Computed values

formula  case  functional  total energy with respect to the R-3m structure [meV/atom]
rhombohedral sodium azide  R3m before relaxation  GGA-PBEsol  0.00